## orthorhombic LaYO₃(100)/hexagonal WN(101̄0) junction
r²SCAN+rVV10 results
remark: this method missed its lab check
bulk static εzz of the film material (z along the film normal): 27.6
bulk electronic dielectric constant of the film material normal to the interface: 4.32

## cubic BaF₂(111)/cubic TaC(100) junction
r²SCAN+rVV10 results
remark: this method missed its lab check
bulk static εzz of the film material (z along the film normal): 7.33
bulk electronic dielectric constant of the film material normal to the interface: 2.30